Crystal  Symmetry  Theory  Unit cell volume [Å³]  Number of atoms in the cell  Volume per atom [Å³]
GeSi2O6  C2/c  PBEsol  527.7  36  14.66